DFT results

r²SCAN gives MgPtTeO6 (space group P-31c) (at 600 K) a lattice thermal conductivity within one 100 nm grain (a) of 7.4 W/(m K), a lattice thermal conductivity within one 100 nm grain (b) of 7.4 W/(m K) and a lattice thermal conductivity within one 100 nm grain (c) of 2.5 W/(m K).

r2SCAN+rVV10 predicts that rhombohedral Ba₂ClP (space group R3̄m, no. 166) (temp. 300 K) has a lattice thermal conductivity within one 100 nm grain (a) of 2.6 W/(m K), a lattice thermal conductivity within one 100 nm grain (b) of 2.6 W/(m K) and a lattice thermal conductivity within one 100 nm grain (c) of 1.2 W/(m K).